crystal & symmetry & system & method & energy per atom referenced to the Imm2-ordered phase with 20% unlike pairs [meV per atom] \\
\hline
Al5PAs3Sb & Imm2 & Imm2 order with 40% unlike pairs & MACE-MPA-0 (machine-learned potential) & -0.699 \\